With r²SCAN, we obtain for LiNdW2O8 (space group I-4) (remark: 4f moments left out) a magnetic moment per formula unit of 0.00 μB.

With r2SCAN+U, we obtain for Ruddlesden-Popper Sr2FeO4 (remark: the magnetic order is undecided) a total magnetic moment per formula unit of 4.00 μB.

Calculations on Ni3Bi2Sb2 (space group P-3m1) with r²SCAN yield a net moment per formula unit of 0.00 μB.

Calculations on Ta2Ga3Ge (space group Amm2) with r²SCAN yield a total magnetic moment of 0.00 μB per formula unit.

With r²SCAN, we obtain for HoGaO3 (space group Pnma) (remark: 4f moments left out) a net magnetic moment of 0.00 μB per formula unit.

With r²SCAN, we obtain for shandite-type Rh3Tl2S2 a total magnetic moment of 0.00 μB/formula unit.

With r2SCAN+rVV10, we obtain for CaLaAlO4 (space group I4mm) a total spin moment of 0.00 μB/formula unit.

With HSE, we obtain for CoRh3Fe2Ga2 (space group Fmmm) (remark: another spin order may be lower) a magnetic moment per formula unit of 10.03 μB.

Calculations on YNiSi2 (space group Cmcm) with GGA-PBEsol yield a magnetic moment of 0.00 μB/formula unit.

With BEEF-vdW, we obtain for FePt3Ni3 (space group R3m) (remark: another spin order may be lower) a net moment of 5.60 μB/formula unit.

With r²SCAN, we obtain for CsNiV3O9 (space group P-6c2) (remark: the magnetic order is undecided) a magnetic moment of 2.00 μB/formula unit.

Calculations on ScZr5Al3 (space group P63/mcm) with r²SCAN yield a magnetic moment of 0.97 μB/formula unit.

With r²SCAN, we obtain for SrZn2As2 (space group P-3m1) a total magnetic moment per formula unit of 0.00 μB.

Calculations on NpTe2 (space group Immm) with r²SCAN yield a magnetic moment of 0.00 μB per formula unit.

Calculations on IrZn2Sb (space group R-3m) with r2SCAN+rVV10 yield a magnetic moment per formula unit of 0.00 μB.

Calculations on Hg4CdTeSe4 (space group I-4m2) with r2SCAN+rVV10 yield a magnetic moment of 0.00 μB per formula unit.

With r²SCAN, we obtain for rock-salt magnesium selenide a net moment of 0.00 μB/formula unit.

Calculations on TaVPd10 (space group C2/m) with PBEsol+SOC (remark: another spin order may be lower) yield a net magnetic moment of 1.21 μB/formula unit.

Calculations on ZrTa2O7 (space group C2/c) with HSEsol yield a net magnetic moment of 0.00 μB per formula unit.

Calculations on OsAsP (space group P2/m) with r²SCAN yield a magnetic moment of 0.00 μB/formula unit.

With LDA (VWN), we obtain for CoGe (space group R-3m) a total magnetic moment per formula unit of 0.00 μB.

Calculations on Li2Ge2VB3O12 (space group I-4) with r²SCAN yield a net magnetic moment of 0.00 μB per formula unit.

Calculations on Ta3P4 (space group Imm2) with r²SCAN yield a total magnetic moment of 0.30 μB/formula unit.

Calculations on Ti2MoB2 (space group P4/mbm) with r²SCAN yield a magnetic moment of 0.00 μB/formula unit.